[r2SCAN with HSE06 band edges] NiTl/a-ZrO2 interface (remark: a learned potential made the glass; doubtful): p-type Schottky barrier = 3.975 eV
[r2SCAN with HSE06 band edges] crystalline HfZrC2 on amorphous HfSiO4 with 4.5 O/nm² between them (remark: a learned potential made the glass; doubtful): p-type Schottky barrier = 4.946 eV
[r2SCAN+rVV10 with HSE06 band edges] P42/mnm IrO2(101) on Fm-3m PbS(110) (remark: this method failed a lab check: a barrier's change between two metals on one substrate): p-type Schottky barrier = 0.27 eV
[r2SCAN with hybrid band edges] a-Si0.6Ti0.4O2/4H-SiC stack (remark: a learned potential made the glass): valence-edge offset (barrier for holes from the semiconductor into the insulator) = 2.84 eV
[r2SCAN with HSE06 band edges] largely disordered Nb3Ba/a-ZrO2 interface (remark: a learned potential made the glass; doubtful): p-type Schottky barrier = 4.382 eV
[r2SCAN with hybrid band edges] a-P2Ti2O9/GaN stack (remark: a learned potential made the glass): valence-edge offset (barrier for holes from the semiconductor into the insulator) = 1.434 eV
[r2SCAN with hybrid band edges] amorphous Dy0.7Ga0.3O0.91N0.39 on GaN (remark: a learned potential made the glass; 4f levels left out): valence-edge offset (barrier for holes from the semiconductor into the insulator) = -0.306 eV
[r2SCAN with HSE06 band edges] Pb/a-SiO2 interface (remark: a learned potential made the glass; doubtful): p-type Schottky barrier = 5.415 eV
[r2SCAN with HSE06 band edges] crystalline Hf3WC4/a-HfO2 interface (remark: a learned potential made the glass; doubtful): p-type Schottky barrier = 3.775 eV
[r2SCAN with HSE06 band edges] PtTc on amorphous SiO2 (remark: a learned potential made the glass; doubtful): p-type Schottky barrier = 4.352 eV
[r2SCAN with HSE06 band edges] largely disordered Cd3Ni/a-HfO2 interface, with 7 O/nm² at the interface (remark: a learned potential made the glass; doubtful): p-type Schottky barrier = 2.921 eV
[r2SCAN with HSE06 band edges] Zn3Fe/a-HfO2 interface (remark: a learned potential made the glass; doubtful): p-type Schottky barrier = 4.049 eV
[r2SCAN with HSE06 band edges] largely disordered Ba3Ru/a-HfO2 interface (remark: a learned potential made the glass; doubtful): p-type Schottky barrier = 4.732 eV
[r2SCAN with HSE06 band edges] largely disordered IrLa on amorphous HfSiO4 with 2 O/nm² between them (remark: a learned potential made the glass; doubtful): p-type Schottky barrier = 4.943 eV
[r2SCAN with hybrid band edges] a-LaPO4/GaN stack (remark: a learned potential made the glass): valence-edge offset (barrier for holes from the semiconductor into the insulator) = 1.056 eV
[r2SCAN with HSE06 band edges] crystalline W3AlN4/a-Al2O3 interface, with 4.5 O/nm² at the interface (remark: a learned potential made the glass; doubtful): p-type Schottky barrier = 3.643 eV